Compound & Symmetry & Method & Theoretical electronic band gap [eV] \\
\hline
Rb2ScIO6 & R-3m & r2SCAN & 2.5 \\
RhY & P63/mmc, No. 194 & LDA & 0.0 \\
CaSr2I6 & C2/m, No. 12 & HSE06 & 4.5 \\
Mo2PbIn2O8 & R-3m, No. 166 & HSE03 & 2.7 \\